Simulation summary

When sodium lanthanum sulfide (R-3m, rhombohedral) is calculated with PBE, the cell volume (hexagonal axes) is 311.7 Å³ and the number of atoms in the cell is 12.
When TlCu<sub>2</sub>Br<sub>3</sub> (Cmcm, orthorhombic) is calculated with r2SCAN, the cell volume is 652.4 Å³ and the number of atoms in the cell is 24.
When LaNa<sub>3</sub>Se<sub>3</sub> (R-3, rhombohedral) is calculated with PBEsol, the cell volume (hexagonal axes, Z = 6) is 1192 Å³.
When FeRuGa6 (Pmn21) is calculated with PET-OMat-S+D3(BJ) (machine-learned potential), the cell volume (16 atoms) is 265.2 Å³.
We ran PBE+D3(BJ) on ilmenite magnesium metastannate and found that its cell volume (hexagonal axes) is 352.1 Å³ and its number of formula units Z is 6.
When Bi<sub>2</sub>O<sub>2</sub>BrI (P4mm, tetragonal) is calculated with LDA, the cell volume (6 atoms) is 129.3 Å³ and the volume per atom is 21.56 Å³.
We ran r²SCAN+rVV10 on Mg<sub>4</sub>HgSe<sub>5</sub> (R3m, rhombohedral) and found that its cell volume (hexagonal axes) is 798.9 Å³ and its number of formula units Z is 3.
When CaCo<sub>2</sub>As<sub>2</sub> (I4/mmm, tetragonal) is calculated with PBE, the cell volume (Z = 2) is 166.3 Å³.
When CsRbH<sub>2</sub> (Fm-3m, cubic) is calculated with r²SCAN+rVV10, the cell volume (16 atoms) is 392.8 Å³.
When PbHgSnS<sub>3</sub> (P3m1, trigonal) is calculated with PBEsol, the cell volume is 138.9 Å³, the number of atoms in the cell is 6 and the volume per atom is 23.15 Å³.
We ran rev-vdW-DF2 on MgLaAl<sub>2</sub> (P4/mmm, tetragonal) and found that its cell volume (Z = 1) is 94.21 Å³.
When (H<sub>3</sub>O)<sub>3</sub>Cd<sub>3</sub>(HCl)<sub>3</sub>I<sub>6</sub>ClF<sub>2</sub> (Cm, monoclinic) is calculated with r2SCAN, the cell volume (60 atoms) is 1249 Å³ and the volume per atom is 20.82 Å³.